MnFeCo6Ga4 (space group Cmmm), 1 + 1 superlattice | SCAN+rVV10 | density of states within about 0.4 eV of the Fermi energy: 0.547 states/eV per atom | spin polarization around the Fermi energy: -4.15 % | largest atomic spin magnetic moment: 3.285 μ_B
SrMg6Ga2 (space group P4/mmm), magnesium-site aluminum (Al_Mg) (site 1 of 3), 1 out of 24 | HSE06 | density of states within about 0.4 eV of the Fermi energy: 0.327 states/eV per atom